Simulation summary

formula	space group	functional	result
orthorhombic PtMgSi	Pnma	r²SCAN	percent a-axis strain at 1% volumetric strain 0.50; axial strain εb (%) at a volume strain of 1% 0.35; Δc/c (%) per 1% ΔV/V 0.15
Mg2NbPd8	C2/m	r²SCAN	first-neighbor distance r(Mg–Pd) 2.67 Å; first-neighbor distance r(Nb–Pd) 2.72 Å; closest Pd–Pd contact distance 2.74 Å